First-principles data

Q: What does HSE06 give for PbGe9 (space group I-4m2)?
A: The volume of the conventional unit cell is 490.9 Å³ and the number of formula units Z is 2.

Task: estimate the r²SCAN result for RuCo4NiGa2 (space group R-3m).
Answer: volume of the conventional unit cell (hexagonal axes, 24 atoms) 284.3 Å³

Task: estimate the r²SCAN result for Ti6AlGeH2 (space group Fm-3m).
Answer: volume of the conventional unit cell 528.8 Å³, number of formula units Z 4 and volume per atom 13.22 Å³

Q: What does r2SCAN+U give for LiVO3 (space group C2/m)?
A: The volume of the conventional unit cell (40 atoms) is 607.6 Å³ and the volume per atom is 15.19 Å³.

Task: estimate the r2SCAN+rVV10 result for Y7S8 (space group Fm-3m).
Answer: volume of the conventional unit cell (60 atoms) 1328 Å³ and volume per atom 22.14 Å³

Task: estimate the r²SCAN result for Hf2TaNbCr2N6 (space group C2) (remark: doubtful).
Answer: volume of the conventional unit cell 254.6 Å³ and number of atoms in the cell 24

Q: What does PBE+U give for Rb2Mn3PdO6 (space group R3m)?
A: The volume of the conventional unit cell (hexagonal axes) is 672.5 Å³ and the number of atoms in the cell is 36.

Task: estimate the LDA result for ordered Sn0.25Ge0.5Si0.25 (space group Pmm2).
Answer: volume of the conventional unit cell (4 atoms) 95.24 Å³

Task: estimate the r²SCAN result for SnGa4Te7 (space group Pc).
Answer: volume of the conventional unit cell (24 atoms) 828.0 Å³ and volume per atom 34.50 Å³

Task: estimate the r²SCAN result for AlGe4N5 (space group Cmc21).
Answer: volume of the conventional unit cell (40 atoms) 520.0 Å³ and volume per atom 13.00 Å³

Q: What does PET-OMAD-S (machine-learned potential) give for Zr2Ta2Rh (space group I4/mmm)?
A: The volume of the conventional unit cell is 181.8 Å³ and the number of atoms in the cell is 10.

Task: estimate the GGA-PBEsol result for Ru2PdNiSiGe3 (space group Cm).
Answer: volume of the conventional unit cell 453.6 Å³, number of formula units Z 4 and volume per atom 14.17 Å³